Calculations on ZrSSe on MoSSe with r2SCAN+rVV10 with HSE06 band edges (remark: this method failed a lab check: barrier for holes) yield a hole barrier from the lower sheet into the upper of 0.692 eV.
Calculations on a MgPSe3/ZrSSe heterobilayer with r2SCAN+rVV10 with HSE06 band edges (remark: this method failed a lab check: barrier for holes) yield a hole barrier from the lower sheet into the upper of 0.309 eV.